Computed values

| Compound | Symmetry | Functional | Elastic shear modulus [GPa] | Young's modulus (Y) [GPa] | Poisson's ratio | Mass density [g cm⁻³] | Hydrostatic bulk modulus [GPa] | Universal anisotropy index (5G_V/G<sub>R</sub> + K<sub>V</sub>/K<sub>R</sub> − 6) |
|---|---|---|---|---|---|---|---|---|
| Ba2ScAg3Bi4 | P-4m2 | r2SCAN+rVV10 | 18.8 | 50.1 | 0.33 | 8.29 | 48.6 | 0.22 |
| monoclinic C<sub>3</sub>H<sub>12</sub>Li<sub>2</sub>N<sub>6</sub>O<sub>7</sub>S | C2/c, No. 15 | r2SCAN+rVV10 | 10.2 | 27.4 | 0.34 | 1.74 | 25.1 | 2.7 |